First-principles data

Rh4Cr (R-3m) by DFT-r2SCAN => bulk elastic modulus 243 GPa
GaSnPd5 (P4/mmm) by DFT-PBEsol => mean density of states in a window of roughly ±0.2 eV centred on EF 0.331 states/eV per atom
Ti6IrCu (I4/mmm) by DFT-r2SCAN => average volume per atom 16 Å³/atom
Zr3TiSe8 (R-3m), at 1 GPa by HSE06+D3(BJ) => calculated band gap 0.5 eV
Cr8Pb7PoO32 (P1) by DFT-r2SCAN => average volume per atom 15 Å³/atom
NbS2F2 (P-1) by r2SCAN+rVV10 (remark: without LO-TO splitting) => highest optical phonon frequency at Γ 591 cm-1
Y6As3P2S (C2/m) by DFT-r2SCAN => C44 84.8 GPa, C55 54.2 GPa, C66 51.3 GPa, C15 15.6 GPa, C25 -8.4 GPa, C35 -7.0 GPa
Ga3Ru4Cr (100) (I4/mmm) by DFT-r2SCAN => vacuum work function 4.7 eV
TaTi2C3 (P-3m1) by DFT-HSE06 => lowest Γ-point phonon frequency excluding acoustic modes (imaginary reported as negative) 138.2 cm-1
Hf4S2Se5Te (P3m1) by HSE06+D3(BJ) (remark: doubtful: it includes the strain energy of another functional's geometry) => heat of formation -1.5 eV per atom
Mg0.246Ca0.754S (Fm-3m), random alloy by DFT-HSE06 => calculated Eg^SOC 3.54 eV, calculated band gap bowing parameter -0.36 eV
Suzuki-type VLi6Cl8 by r2SCAN+U => ω_max 398 cm-1, phonon band center 193 cm-1, Debye characteristic temperature from the first moment of the phonon spectrum 370 K, largest phonon band gap 0 cm-1, zero-point energy 35.9 meV atom⁻¹, isochoric specific heat capacity (298 K) 0.919 J g⁻¹ K⁻¹